DFT results

Compound; Space group; Case; Functional; Calculated Eg [eV]
Au2CuGa; P4/mmm; lattice fixed to that of Pt2CuGa; DFT (LDA); 0.00
Ca3Ga2O6; I4/mmm; -; hybrid DFT (HSE06); 3.30